Calculated properties

compound  space group  functional  remark  energy of mixing from ZnTe and ZnSe in the P4/nmm structure [meV/atom]
Zn2TeSe  P4mm  LDA  doubtful: it includes the strain energy of another functional's geometry  11.24